compound & space group & functional & calculated band-gap energy [eV] \\
\hline
CaNpO$_6$Pd & #163 & HSE06 & 3.06 \\